DFT results

r2SCAN+rVV10 gives Cs4Pm3TmS8 (space group R-3m) a density of states effective mass for electrons of 0.98 m0, a Nc at 300 K of 2.4e+19 per cm³, an energy difference between the first and second conduction bands of 0.01 eV, a mh* of 0.97 m0, a hole DOS effective mass of 1.9 m0 and a hole effective density of states (Nv) at 300 K of 6.6e+19 per cm³.
r2SCAN meta-GGA gives Ti3Au4Sn4 (space group I-42m) a density of states effective mass for electrons of 1.8 m0, a Nc at 300 K of 6e+19 per cm³, an energy difference between the first and second conduction bands of 0.00 eV, a mh* of 0.81 m0, a hole DOS effective mass of 2.2 m0 and a hole effective density of states (Nv) at 300 K of 8.2e+19 per cm³.
r2SCAN+rVV10 predicts that K2PaTe3 (space group C2/m) has a density of states effective mass for electrons of 12 m0, a Nc at 300 K of 1.1e+21 per cm³, an E(next same-spin CB) − E(lowest CB) of 0.00 eV, a hole DOS effective mass of 29 m0, a hole effective density of states (Nv) at 300 K of 3.9e+21 per cm³ and a VB1–VB2 splitting in the spin channel of the VBM of 0.00 eV.
r2SCAN+rVV10 predicts that CsLaMgTe3 (space group Cmcm) has a density of states effective mass for electrons of 0.76 m0, a Nc at 300 K of 1.7e+19 per cm³, an energy difference between the first and second conduction bands of 0.19 eV, a mh* of 0.99 m0, a hole DOS effective mass of 1.9 m0 and a hole effective density of states (Nv) at 300 K of 6.6e+19 per cm³.
r2SCAN meta-GGA predicts that La6O8Se (space group R-3) has a density of states effective mass for electrons of 1.9 m0, a Nc at 300 K of 6.8e+19 per cm³, an energy difference between the first and second conduction bands of 0.06 eV, a mh* of 3.3 m0, a hole DOS effective mass of 7.7 m0 and a hole effective density of states (Nv) at 300 K of 5.3e+20 per cm³.
r2SCAN+rVV10 predicts that Ca2InCl5 (space group Cmcm) has a density of states effective mass for electrons of 1.9 m0, a Nc at 300 K of 6.8e+19 per cm³, an energy difference between the first and second conduction bands of 0.00 eV, a mh* of 2.1 m0, a hole DOS effective mass of 6.9 m0 and a hole effective density of states (Nv) at 300 K of 4.5e+20 per cm³.
r2SCAN+rVV10 gives C4H14F4N2O2V (space group P-1) a density of states effective mass for electrons of 6.9 m0, a Nc at 300 K of 4.6e+20 per cm³, an E(next same-spin CB) − E(lowest CB) of 0.02 eV, an energy separation to the opposite-spin conduction band minimum of 0.70 eV, a hole DOS effective mass of 24 m0 and a hole effective density of states (Nv) at 300 K of 2.9e+21 per cm³.
r2SCAN+U gives Li6V5O12 (space group P1) a density of states effective mass for electrons of 2.3 m0, a Nc at 300 K of 8.9e+19 per cm³, an E(next same-spin CB) − E(lowest CB) of 0.28 eV, an energy separation to the opposite-spin conduction band minimum of 0.81 eV, a mh* of 6.5 m0 and a hole DOS effective mass of 4.3 m0.